First-principles data

tetragonal BaLa₂S₅Zn (I4/mcm), neutral S-site vacancy, site 4c at 0 0 0, S-rich by r²SCAN -> unrelaxed E_form 4.40 eV
hexagonal Ge₂Sb₂Te₅ (P-3m1), neutral Ge-site vacancy, Ge-rich by r2SCAN+rVV10 -> unrelaxed E_form 0.87 eV
cubic O₈SiSn₆ (F-43m), neutral O-site vacancy, site 16e at 0.9 0.9 0.9, O-rich by r²SCAN (remark: Another defect let the crystal relax to a form that is 7 meV per atom lower, so the crystal is unstable at 0 K) -> unrelaxed E_form 4.17 eV, change in net magnetic moment 0.0 μB
rhombohedral AgF₆Pu (R-3), neutral Pu-site vacancy, Pu-rich by r²SCAN -> unrelaxed E_form 22.54 eV
LaMgNi4 (F-43m), neutral La vacancy, La-rich by r²SCAN (remark: ends as Mg on La's site beside a vacancy of Mg) -> unrelaxed E_form 4.07 eV, change in net magnetic moment 1.2 μB
kesterite Ag₂GeS₄Zn (I-4), neutral Zn-site vacancy, Zn-rich by r²SCAN -> unrelaxed E_form 3.85 eV
tetragonal Ag₂Ba₂Ca (P4/mbm), neutral Ca-site vacancy, Ca-rich by r²SCAN -> unrelaxed E_form 0.93 eV
rhombohedral ordered Sr₀.₅Ca₀.₅O (R-3m), neutral Ca-site vacancy, Ca-rich by r²SCAN -> unrelaxed E_form 9.89 eV